Simulation summary

CaLa2Hg3 (P4/mmm, No. 123) by r2SCAN meta-GGA -> lowest optical phonon at the zone centre (negative if imaginary) 41.65 cm⁻¹
Sc4ZrCu5 (P4/mmm, No. 123) by MACE-MPA-0 (machine-learned potential) -> lowest optical phonon at the zone centre (negative if imaginary) 54.28 cm⁻¹
BiFeB2O6 (R-3, No. 148), constrained to the YFeB2O6 lattice by DFT (PBEsol) -> lowest optical phonon at the zone centre (negative if imaginary) 108.0 cm⁻¹
HfAu2 (I4/mmm, No. 139) by DFT (PBEsol) -> lowest optical phonon at the zone centre (negative if imaginary) 99.80 cm⁻¹